First-principles data

DFT-r2SCAN gives the O 1s core level of Ni5Ba6O15 (R32) (reference: IrO2, in space group 136) an initial-state CLS of -1.91 eV.